We ran MEAM (force field) on 6H-carborundum (space group P6₃mc) (relaxed from P63mc polymorph 2) and found that its relative energy vs. the sphalerite-type polymorph is 4.27 meV per atom.
We ran PBEsol+DMFT at 600 K with a fixed double counting on CaCu5-type Co₅La (space group P6/mmm) (double counting: fixed, kelvin: 600) and found that its magnetic-ion contribution to the states at the poorer edge of the DMFT gap (0 if there is no gap or a wide band sets it) is 0.0 % and its average long-lived magnetic moment of the Co atoms from DMFT is 0.8 Bohr magnetons.